Calculated properties

Calculations on Co1 Y1 Zn2 in Cmcm, No. 63 with r²SCAN yield an EFG Vzz (Zn) of -3.46 ×10²¹ V/m², an electric field gradient asymmetry η at the zinc nucleus of 0.72, an absolute value of eQV_zz/h at the zinc nucleus of 10.2 MHz and a highest Zn NQR frequency of 2.83 MHz.